Simulation summary

r²SCAN+rVV10 predicts that ThFe2Si2 (space group I4/mmm) has a V/N of 15.9 Å3/atom.
PET-OMat-S (machine-learned potential) gives MgNa2SnSSe3 (space group Cm) a V/N of 29.7 Å3/atom.
hybrid DFT (HSE06) gives RbVBr6 (space group F-43m) (+4.5% uniaxial strain along [001]) a V/N of 37.7 Å3/atom.
r²SCAN+rVV10 predicts that tetragonal Tl$_{2}$CdSiS$_{4}$ (space group I-42m, no. 121) has a V/N of 24.1 Å3/atom.
DFT (r2SCAN) predicts that tetragonal Cd$_{6}$FeO$_{8}$ (space group I4/mmm, no. 139) has a V/N of 13.3 Å3/atom.
DFT (r2SCAN) gives Ta4Au (space group Fmmm) (-2% biaxial strain in the (010) plane) a V/N of 17.5 Å3/atom.
hybrid DFT (HSE06) gives tetragonal SrAgAl$_{3}$Ga$_{3}$ (space group P4mm, no. 99) a V/N of 20.6 Å3/atom.
r²SCAN+rVV10 predicts that Tl3BS4 (space group C2) has a V/N of 24.8 Å3/atom.
r²SCAN+rVV10 predicts that AuSn3P (space group P21/m) has a V/N of 25.0 Å3/atom.
DFT (r2SCAN) predicts that Ca4O2TeSe (space group Amm2) has a V/N of 22.8 Å3/atom.
DFT (r2SCAN) predicts that hexagonal ordered Hf$_{2}$Ga$_{0.5}$Al$_{0.5}$N (space group P-6m2, no. 187) has a V/N of 15.5 Å3/atom.
DFT (r2SCAN) predicts that monoclinic ZrTa$_{5}$B$_{6}$ (space group C2/m, no. 12) (-2% isotropic strain within the (001) plane) has a V/N of 12.1 Å3/atom.